Formula & Symmetry & Functional & Result \\
\hline
ordered Ba0.5Ca1.5Ga & Cmmm & DFT-r2SCAN & mean net atomic charge of Ba from Bader analysis 0.83 e; mean net atomic charge of Ca from Bader analysis 1.18 e; mean net atomic charge of Ga from Bader analysis -2.18 e \\
Al3Ni4Si & R3 & DFT-r2SCAN & mean net atomic charge of Ni from Bader analysis -1.48 e; mean net atomic charge of Al from Bader analysis 1.95 e; mean net atomic charge of Si from Bader analysis 0.07 e \\
AgBa6Se2I3 & C2/m & r²SCAN+rVV10 & mean net atomic charge of Ag from Bader analysis -1.84 e; mean net atomic charge of Ba from Bader analysis 1.27 e; mean net atomic charge of Se from Bader analysis -1.53 e; mean net atomic charge of I from Bader analysis -0.92 e \\
Ba3OS2 & C2/c & r²SCAN+rVV10 & mean net atomic charge of Ba from Bader analysis 1.46 e; mean net atomic charge of O from Bader analysis -1.44 e; mean net atomic charge of S from Bader analysis -1.47 e \\
RuKP & P4/nmm & r²SCAN+rVV10 & mean net atomic charge of K from Bader analysis 0.71 e; mean net atomic charge of Ru from Bader analysis -0.06 e; mean net atomic charge of P from Bader analysis -0.65 e \\
InLa4Ge & C2/c & DFT-r2SCAN & mean net atomic charge of La from Bader analysis 0.85 e; mean net atomic charge of In from Bader analysis -1.79 e; mean net atomic charge of Ge from Bader analysis -1.62 e \\
SnIn2NiTe & P4/mmm & r²SCAN+rVV10 & mean net atomic charge of Ni from Bader analysis -0.63 e; mean net atomic charge of In from Bader analysis 0.51 e; mean net atomic charge of Sn from Bader analysis 0.50 e; mean net atomic charge of Te from Bader analysis -0.89 e \\
Ag2IrLa8 & C2/m & DFT-r2SCAN & mean net atomic charge of La from Bader analysis 0.75 e; mean net atomic charge of Ir from Bader analysis -2.48 e; mean net atomic charge of Ag from Bader analysis -1.75 e \\
Pu2LaTl3Te6 & C2/m & r²SCAN+rVV10 & mean net atomic charge of Tl from Bader analysis 0.49 e; mean net atomic charge of La from Bader analysis 1.72 e; mean net atomic charge of Pu from Bader analysis 1.59 e; mean net atomic charge of Te from Bader analysis -1.06 e \\
U2Th2N7 & Fd-3m & DFT-r2SCAN & mean net atomic charge of Th from Bader analysis 2.53 e; mean net atomic charge of U from Bader analysis 2.57 e; mean net atomic charge of N from Bader analysis -1.46 e \\
PaY2Rb3S6 & C2/m & r²SCAN+rVV10 & mean net atomic charge of Rb from Bader analysis 0.78 e; mean net atomic charge of Y from Bader analysis 1.96 e; mean net atomic charge of Pa from Bader analysis 2.14 e; mean net atomic charge of S from Bader analysis -1.40 e \\
MgPdZnIn & Pmmm & DFT-r2SCAN & mean net atomic charge of Mg from Bader analysis 1.59 e; mean net atomic charge of Pd from Bader analysis -1.14 e; mean net atomic charge of Zn from Bader analysis -0.40 e; mean net atomic charge of In from Bader analysis -0.05 e \\